| Compound | Space group | Method | Result |
|---|---|---|---|
| TlSbTe2 | R3m | HISS | volume of the conventional unit cell (hexagonal axes, Z = 3) 409.6 Å³; volume per atom 34.13 Å³ |
| rhombohedral Ga₃Al₂N₄P | R3m | DFT-HSE06 | cell volume V (hexagonal axes) 374.5 Å³; number of formula units Z 3; volume per atom 12.48 Å³ |